First-principles data

crystal	space group	case	method	result
ordered ZnSe0.75S0.25	R3m	interstitial H (H_{i}), in the growth regime where the defect forms most readily	r2SCAN with HSE06 band edges	defect formation energy at mid-gap 2.00 eV
In2V2O7	C2/m	-	HSE06	calculated Eg^dir 1.28 eV